Simulation summary

| compound | symmetry | functional | result |
|---|---|---|---|
| Zr2CoCu | P4/mmm | DFT (r2SCAN) | states at the Fermi level per eV per atom of its element (Zr 4d) 0.92; states at the Fermi level per eV per atom of its element (Co 3d) 0.24; states at the Fermi level per eV per atom of its element (Cu 3d) 0.17 |
| GdHfN2 | R-3m | DFT (r2SCAN) | states at the Fermi level per eV per atom of its element (Gd 5d) 0.39; states at the Fermi level per eV per atom of its element (Gd 4f) 0.066; states at the Fermi level per eV per atom of its element (Hf 5d) 0.32; states at the Fermi level per eV per atom of its element (N 2p) 0.078 |
| NpNiSi3 | I4mm | DFT (r2SCAN) | states at the Fermi level per eV per atom of its element (Np 6d) 0.24; states at the Fermi level per eV per atom of its element (Np 5f) 0.56; states at the Fermi level per eV per atom of its element (Ni 3d) 0.14; states at the Fermi level per eV per atom of its element (Si 3p) 0.13 |
| SrGa3Al4 | P4/mmm | DFT (r2SCAN) | states at the Fermi level per eV per atom of its element (Sr 4d) 0.10; states at the Fermi level per eV per atom of its element (Ga 4s) 0.047; states at the Fermi level per eV per atom of its element (Ga 4p) 0.18; states at the Fermi level per eV per atom of its element (Al 3p) 0.11 |
| Ir2VGa | I4/mmm | DFT (r2SCAN) | states at the Fermi level per eV per atom of its element (Ir 5d) 0.36; states at the Fermi level per eV per atom of its element (V 3d) 1.22; states at the Fermi level per eV per atom of its element (Ga 4s) 0.021; states at the Fermi level per eV per atom of its element (Ga 4p) 0.14 |
| Sr4Ca4CuCo7O24 | Cm | r²SCAN+U | states at the Fermi level per eV per atom of its element (Sr 4d) 0.008; states at the Fermi level per eV per atom of its element (Ca 3d) 0.010; states at the Fermi level per eV per atom of its element (Cu 3d) 0.54; states at the Fermi level per eV per atom of its element (Co 3d) 0.12; states at the Fermi level per eV per atom of its element (O 2p) 0.22 |
| AgPt(PO4)2 | P-1 | DFT (r2SCAN) | states at the Fermi level per eV per atom of its element (Ag 4d) 0.60; states at the Fermi level per eV per atom of its element (Pt 5d) 0.56; states at the Fermi level per eV per atom of its element (P 3p) 0.010; states at the Fermi level per eV per atom of its element (O 2p) 0.23 |
| beta-ZrNiH | Cmcm | DFT (r2SCAN) | states at the Fermi level per eV per atom of its element (Zr 4d) 0.76; states at the Fermi level per eV per atom of its element (Ni 3d) 0.39; states at the Fermi level per eV per atom of its element (H 1s) 0.026 |
| NdCoSb2 | P4/nmm | DFT (r2SCAN) | states at the Fermi level per eV per atom of its element (Nd 5d) 0.32; states at the Fermi level per eV per atom of its element (Co 3d) 0.57; states at the Fermi level per eV per atom of its element (Sb 5s) 0.028; states at the Fermi level per eV per atom of its element (Sb 5p) 0.25 |
| Y3Pd2PtIn3 | P-62m | DFT (r2SCAN) | states at the Fermi level per eV per atom of its element (Y 4d) 1.21; states at the Fermi level per eV per atom of its element (Pd 4d) 0.19; states at the Fermi level per eV per atom of its element (Pt 5d) 0.34; states at the Fermi level per eV per atom of its element (In 5s) 0.024; states at the Fermi level per eV per atom of its element (In 5p) 0.95 |
| VMo7 | P4/mmm | DFT (r2SCAN) | states at the Fermi level per eV per atom of its element (V 3d) 0.59; states at the Fermi level per eV per atom of its element (Mo 4d) 0.38 |
| PdTi4S8 | C2/m | DFT (r2SCAN) | states at the Fermi level per eV per atom of its element (Pd 4d) 0.37; states at the Fermi level per eV per atom of its element (Ti 3d) 0.34; states at the Fermi level per eV per atom of its element (S 3p) 0.085 |
| YbCuW2O8 | P2/c | DFT (r2SCAN) | states at the Fermi level per eV per atom of its element (Yb 5d) 0.015; states at the Fermi level per eV per atom of its element (Yb 4f) 3.89; states at the Fermi level per eV per atom of its element (Cu 3d) 1.80; states at the Fermi level per eV per atom of its element (W 5d) 0.11; states at the Fermi level per eV per atom of its element (O 2p) 0.060 |
| CrCu7 | Fm-3m | DFT (r2SCAN) | states at the Fermi level per eV per atom of its element (Cr 3d) 0.39; states at the Fermi level per eV per atom of its element (Cu 3d) 0.11 |
| La2CuPuS5 | Cmc21 | DFT (r2SCAN) | states at the Fermi level per eV per atom of its element (La 5d) 0.007; states at the Fermi level per eV per atom of its element (La 4f) 0.002; states at the Fermi level per eV per atom of its element (Cu 3d) 0.024; states at the Fermi level per eV per atom of its element (Pu 6d) 0.007; states at the Fermi level per eV per atom of its element (Pu 5f) 0.21; states at the Fermi level per eV per atom of its element (S 3p) 0.011 |
| AgFe2I6Cl2 | P-3 | r²SCAN+U+rVV10 | states at the Fermi level per eV per atom of its element (Ag 4d) 0.59; states at the Fermi level per eV per atom of its element (Fe 3d) 0.035; states at the Fermi level per eV per atom of its element (I 5p) 0.58; states at the Fermi level per eV per atom of its element (Cl 3p) 0.096 |